DFT results

[r2SCAN meta-GGA] Cu2MgSiTeSe3 (space group Cm, #8): elastic constant (C46) = -0.7 GPa
[PET-OMat-S (machine-learned potential)] TiCoNi2Ge2 (space group P4mm, #99) (remark: doubtful: the cell is unstable against strain in DFT): elastic constant C44 = 24.80 GPa, Poisson's ratio (Hill average) = 0.373, longitudinal speed of sound in a polycrystal = 5.037 km/s, transverse speed of sound in a polycrystal = 2.269 km/s, elastic Debye temperature = 320.8 K
[r2SCAN meta-GGA] Sc4Pd2AuZn (10-11) surface (space group R-3m, #166), outermost layer half a plane of Zn, subsurface Sc: work function = 3.42 eV
[r²SCAN+rVV10] Cs3Pb2Br9 (space group P-3m1, #164): mean Bader charge (Cs) = 0.87 e, mean Bader charge (Pb) = 1.26 e, mean Bader charge (Br) = -0.57 e
[r²SCAN+rVV10] RbLi3Np2S6 (space group C2/m, #12): hole mass (along b) = 0.81 m_e, hole mass (along a) = 4.2 m_e
[DFT (PBEsol)] Cs2V2Br5Cl (space group Amm2, #38) (remark: not the ground state): largest spin moment on one atom = 2.521 μB
[HSE06 hybrid DFT] SmMgTl (space group P-62m, #189), negative charge carriers (e⁻): Seebeck coefficient at 300 K (doping 1e+18 per cm³) = -14 μV/K, Seebeck coefficient at 300 K (doping 1e+19 per cm³) = -14 μV/K, Seebeck coefficient at 300 K (doping 1e+20 per cm³) = -14 μV/K, Seebeck coefficient at 300 K (doping 1e+21 per cm³) = -20 μV/K
[r2SCAN meta-GGA] LaZrSn (space group P4/nmm, #129): nearest neighbours (Zr–Sn) = 3.08 Å, nearest neighbours (La–Sn) = 3.32 Å